DFT results

| Crystal | Symmetry | Case | Method | Remark | Result |
|---|---|---|---|---|---|
| Fe3Mn3Te2O16 | P1, #1 | - | HSE06 | - | computed least direct gap 2.22 eV; computed band gap with spin-orbit coupling 2.19 eV |
| NbAsP | P-1 | - | PET-MAD-S 1.6 (machine-learned potential) | - | volume 17.3 Å³ per atom |
| AlY3 | P6_3/mmc, #194 | - | r²SCAN | - | field gradient Vzz (Y) 1.07 ×10²¹ V/m²; field gradient's asymmetry (Y) 0.41; field gradient Vzz (Al) -0.01 ×10²¹ V/m² |
| Rh4MgLa | F-43m, #216 | - | r²SCAN | - | states at the Fermi level per eV per atom of its element (La 5d) 0.46; states at the Fermi level per eV per atom of its element (La 4f) 0.047; states at the Fermi level per eV per atom of its element (Rh 4d) 0.97 |
| Al2SrTe2Se2 | Cccm, #66 | at 300 K | r²SCAN+rVV10 | - | median speed (heat carriers along the best direction) 1.5 km/s; median lifetime (heat carriers along the best direction) 5.4 ps |
| LaAlO3 | Cmcm | - | r²SCAN | - | electron density of states mass 0.52 m_e; effective density of conduction states at 300 K 9.4e+18 per cm³; distance to the next conduction band 0.55 eV; hole mass 3.9 m_e; hole density of states mass 5.9 m_e; effective density of valence states at 300 K 3.6e+20 per cm³ |
| EuMnH5 | Pnma | - | r²SCAN | - | states at the Fermi level 0.14 per eV per atom |
| Zn3Au4Hf | P4/mmm, #123 | - | r²SCAN | - | states at Fermi level with spin-orbit coupling 0.38 per eV per atom |
| Ba2Sc2B4O11 | C2/c, #15 | zirconium at the scandium position, site 4c at 0.25 0.25 0 | r²SCAN with HSE06 band edges | further charges may be stable | emission width at 300 K (hole capture at charge 0) 0.73 eV |
| CsRb2PuI8 | P2/m | - | r²SCAN+rVV10 | - | computed band gap 0.00 eV |
| Mg2SnGeN4 | Pmn21 | Sn on Ge's site, in equilibrium with the phases into which the crystal would decompose | r²SCAN with HSE06 band edges | - | formation energy with Fermi level at valence band top (charge 0) 0.12 eV |
| Ga2NP | R3m, #160 | - | r²SCAN | - | lowest optical phonon at the zone centre (negative if imaginary) 71.09 cm⁻¹ |
| ScY3C2Se2 | P3m1, #156 | - | r²SCAN | - | distance to the next valence band 0.00 eV |
| Au4Pt | I4/m, #87 | - | r²SCAN+SOC | - | volume 16.9 Å³ per atom |
| C15 PrMg2(111)/zircon-type GdVO4(110) interface | - | - | r²SCAN+rVV10 | this method failed a lab check: work of separation | work of separation 1.80 J/m² |
| half-Heusler NiYSb | - | - | r²SCAN | - | largest longitudinal e 0.45 C/m²; largest longitudinal d 4.4 pC/N; largest shear d 7.5 pC/N; size of hydrostatic d 0.0 pC/N; largest longitudinal g 24.6 mV m/N; largest thickness coupling k2 0.7 % |